r2SCAN+rVV10 gives ThHTeI (space group R3m) (300 K) a lattice thermal conductivity (a) of 9.9 W/(m K), a lattice thermal conductivity (b) of 9.9 W/(m K) and a lattice thermal conductivity (c) of 1.5 W/(m K). r2SCAN+U gives BiNiO(AsO$_{4}$) (space group P$\bar{1}$) (300 K) a lattice thermal conductivity (a) of 5.3 W/(m K), a lattice thermal conductivity (b) of 4.7 W/(m K) and a lattice thermal conductivity (c) of 4.9 W/(m K). r2SCAN+U gives CuNi$_{2}$(PO$_{4}$)$_{2}$ (space group P2$_{1}$/c) (300 K) a lattice thermal conductivity of 9.6 W/(m K), an isotopically pure lattice thermal conductivity of 9.8 W/(m K), a lattice thermal conductivity in 100 nm grains of 5.8 W/(m K), a lattice thermal diffusivity of 3.8 mm²/s, an isochoric heat capacity of 2.54 MJ/(m³ K) and a heat capacity weighted anharmonic linewidth percent of frequency of 1.4. r2SCAN meta-GGA gives wurtzite ZnSe (space group P63mc) (at 300 K) a lattice thermal conductivity of 17 W/(m K), an isotopically pure lattice thermal conductivity of 18 W/(m K), a lattice thermal conductivity in 100 nm grains of 7.7 W/(m K), a lattice thermal diffusivity of 9.8 mm²/s, an isochoric heat capacity of 1.73 MJ/(m³ K) and a heat capacity weighted anharmonic linewidth percent of frequency of 0.91. In experiments on ZnSe (sphalerite, F-43m), the thermal conductivity is 19 W/(m K). r2SCAN+rVV10 predicts that Pb$_{3}$Bi$_{2}$S$_{6}$ (space group C2/m) (300 K) has a lattice thermal conductivity (a) of 0.89 W/(m K), a lattice thermal conductivity (b) of 1.4 W/(m K) and a lattice thermal conductivity (c) of 0.48 W/(m K). r2SCAN+rVV10 gives SrLa$_{2}$Te$_{4}$ (space group I$\bar{4}$2d) (600 K) a lattice thermal conductivity of 0.73 W/(m K), an isotopically pure lattice thermal conductivity of 0.74 W/(m K), a lattice thermal conductivity in 100 nm grains of 0.67 W/(m K), a lattice thermal diffusivity of 0.59 mm²/s, an isochoric heat capacity of 1.25 MJ/(m³ K) and a heat capacity weighted anharmonic linewidth percent of frequency of 3.5. r2SCAN+rVV10 predicts that indium(III) selenide (space group Imm2) (600 K) has a lattice thermal conductivity of 1.1 W/(m K), an isotopically pure lattice thermal conductivity of 1.1 W/(m K), a lattice thermal conductivity in 100 nm grains of 0.93 W/(m K), a lattice thermal diffusivity of 0.76 mm²/s, an isochoric heat capacity of 1.41 MJ/(m³ K) and a heat capacity weighted anharmonic linewidth percent of frequency of 5.4. r2SCAN+rVV10 predicts that HfSnS$_{3}$ (space group Pnma) (300 K) has a lattice thermal conductivity of 2.1 W/(m K), an isotopically pure lattice thermal conductivity of 2.1 W/(m K), a lattice thermal conductivity in 100 nm grains of 1.5 W/(m K), a lattice thermal diffusivity of 1.3 mm²/s, an isochoric heat capacity of 1.61 MJ/(m³ K) and a heat capacity weighted anharmonic linewidth percent of frequency of 2.6. r2SCAN+rVV10 predicts that K3Ba2US6 (space group C2/m) (at 300 K) has a lattice thermal conductivity of 1.7 W/(m K), an isotopically pure lattice thermal conductivity of 1.7 W/(m K), a lattice thermal conductivity in 100 nm grains of 1.2 W/(m K), a lattice thermal diffusivity of 1.3 mm²/s, an isochoric heat capacity of 1.31 MJ/(m³ K) and a heat capacity weighted anharmonic linewidth percent of frequency of 3.0. r2SCAN meta-GGA predicts that LaLuO3 (space group R-3) (at 300 K) has a lattice thermal conductivity of 6.2 W/(m K), an isotopically pure lattice thermal conductivity of 6.2 W/(m K), a lattice thermal conductivity in 100 nm grains of 3.8 W/(m K), a lattice thermal diffusivity of 2.8 mm²/s, an isochoric heat capacity of 2.26 MJ/(m³ K) and a heat capacity weighted anharmonic linewidth percent of frequency of 2.7. r2SCAN meta-GGA gives SrCaGa$_{4}$O$_{8}$ (space group Imm2) (300 K) a lattice thermal conductivity of 1.6 W/(m K), an isotopically pure lattice thermal conductivity of 1.6 W/(m K), a lattice thermal conductivity in 100 nm grains of 1.5 W/(m K), a lattice thermal diffusivity of 0.69 mm²/s, an isochoric heat capacity of 2.36 MJ/(m³ K) and a heat capacity weighted anharmonic linewidth percent of frequency of 5.5. r2SCAN+U gives MgFeRhO4 (space group P4122) (at 600 K) a lattice thermal conductivity of 11 W/(m K), an isotopically pure lattice thermal conductivity of 11 W/(m K), a lattice thermal conductivity in 100 nm grains of 6.2 W/(m K), a lattice thermal diffusivity of 3.1 mm²/s, an isochoric heat capacity of 3.49 MJ/(m³ K) and a heat capacity weighted anharmonic linewidth percent of frequency of 2.3. r2SCAN meta-GGA gives Nd$_{2}$Ta$_{2}$O$_{7}$Cl$_{2}$ (space group C2/m) (600 K) a lattice thermal conductivity of 3.3 W/(m K), an isotopically pure lattice thermal conductivity of 3.3 W/(m K), a lattice thermal conductivity in 100 nm grains of 2.8 W/(m K), a lattice thermal diffusivity of 1.3 mm²/s, an isochoric heat capacity of 2.64 MJ/(m³ K) and a heat capacity weighted anharmonic linewidth percent of frequency of 4.1. r2SCAN+U predicts that CrUO4 (space group Pbcn) (at 300 K) has a lattice thermal conductivity of 11 W/(m K), an isotopically pure lattice thermal conductivity of 11 W/(m K), a lattice thermal conductivity in 100 nm grains of 6.3 W/(m K), a lattice thermal diffusivity of 4.1 mm²/s, an isochoric heat capacity of 2.63 MJ/(m³ K) and a heat capacity weighted anharmonic linewidth percent of frequency of 0.93. r2SCAN meta-GGA gives ferroelectric lithium niobate (space group R3c) (300 K) a lattice thermal conductivity of 4.6 W/(m K), an isotopically pure lattice thermal conductivity of 4.6 W/(m K), a lattice thermal conductivity in 100 nm grains of 3.7 W/(m K), a lattice thermal diffusivity of 1.5 mm²/s, an isochoric heat capacity of 2.97 MJ/(m³ K) and a heat capacity weighted anharmonic linewidth percent of frequency of 3.0. Experiment gives it a thermal conductivity of 4.6 W/(m K). r2SCAN meta-GGA predicts that SrCa$_{4}$P$_{8}$ (space group C2/m) (600 K) has a lattice thermal conductivity (a) of 2.1 W/(m K), a lattice thermal conductivity (b) of 1.8 W/(m K) and a lattice thermal conductivity (c) of 2.6 W/(m K). r2SCAN+U gives MgCoGe$_{2}$O$_{6}$ (space group P$\bar{1}$) (300 K) a lattice thermal conductivity of 11 W/(m K), an isotopically pure lattice thermal conductivity of 11 W/(m K), a lattice thermal conductivity in 100 nm grains of 6.4 W/(m K), a lattice thermal diffusivity of 4.0 mm²/s, an isochoric heat capacity of 2.75 MJ/(m³ K) and a heat capacity weighted anharmonic linewidth percent of frequency of 1.3. r2SCAN+rVV10 predicts that SrYAgSe$_{3}$ (space group P2$_{1}$/m) (600 K) has a lattice thermal conductivity of 0.81 W/(m K), an isotopically pure lattice thermal conductivity of 0.81 W/(m K), a lattice thermal conductivity in 100 nm grains of 0.69 W/(m K), a lattice thermal diffusivity of 0.51 mm²/s, an isochoric heat capacity of 1.58 MJ/(m³ K) and a heat capacity weighted anharmonic linewidth percent of frequency of 7.1. r2SCAN meta-GGA predicts that PtVO$_{4}$ (space group I4$_{1}$md) (300 K) has a lattice thermal conductivity (a) of 19 W/(m K), a lattice thermal conductivity (b) of 19 W/(m K) and a lattice thermal conductivity (c) of 30 W/(m K). r2SCAN+rVV10 gives CeSe2S (space group P21/m) (at 300 K) a lattice thermal conductivity of 2.1 W/(m K), an isotopically pure lattice thermal conductivity of 2.1 W/(m K), a lattice thermal conductivity in 100 nm grains of 1.6 W/(m K), a lattice thermal diffusivity of 1.4 mm²/s, an isochoric heat capacity of 1.50 MJ/(m³ K) and a heat capacity weighted anharmonic linewidth percent of frequency of 2.7. r2SCAN meta-GGA predicts that CuIn$_{3}$P$_{2}$S$_{2}$ (space group P$\bar{4}$m2) (300 K) has a lattice thermal conductivity (a) of 8.7 W/(m K), a lattice thermal conductivity (b) of 8.7 W/(m K) and a lattice thermal conductivity (c) of 6.5 W/(m K). r2SCAN meta-GGA predicts that α-triphosphorus pentanitride (space group C2/c) (300 K) has a lattice thermal conductivity of 9.2 W/(m K), an isotopically pure lattice thermal conductivity of 9.3 W/(m K), a lattice thermal conductivity in 100 nm grains of 7.3 W/(m K), a lattice thermal diffusivity of 5.1 mm²/s, an isochoric heat capacity of 1.82 MJ/(m³ K) and a heat capacity weighted anharmonic linewidth percent of frequency of 1.7. r2SCAN meta-GGA gives Ag$_{2}$GaAlO$_{4}$ (space group I$\bar{4}$) (300 K) a lattice thermal conductivity (a) of 1.1 W/(m K), a lattice thermal conductivity (b) of 1.1 W/(m K) and a lattice thermal conductivity (c) of 0.84 W/(m K). r2SCAN meta-GGA gives ErScS$_{3}$ (space group Pnma) (600 K) a lattice thermal conductivity (a) of 1.2 W/(m K), a lattice thermal conductivity (b) of 1.1 W/(m K) and a lattice thermal conductivity (c) of 0.98 W/(m K).